First-principles data

compound  symmetry  case  theory  E(compound) − E(competing-phase mixture) in BEEF-vdW [meV atom⁻¹]
Ca2ScS3  P-3m1  compare: mixture  BEEF-vdW against the same mixture relaxed again  48